First-principles data

Sr2MnUS5 (Cmc2_1) | DFT (r2SCAN) | magnitude of the Mn spin magnetic moment with spin-orbit coupling: 4.04 μB | magnitude of the U spin magnetic moment with spin-orbit coupling: 1.73 μB
SrPuI6 (C2/c) | r²SCAN+rVV10 | magnitude of the Pu spin magnetic moment with spin-orbit coupling: 4.11 μB
Na3Ca2UO6 (C2/m) | r²SCAN+U | magnitude of the U spin magnetic moment with spin-orbit coupling: 0.84 μB | net spin moment with SOC: 0.95 μB per formula unit
Tl2U3MoO12 (C2/m) | r²SCAN+U | magnitude of the Mo spin magnetic moment with spin-orbit coupling: 1.04 μB | net spin moment with SOC: 1.98 μB per formula unit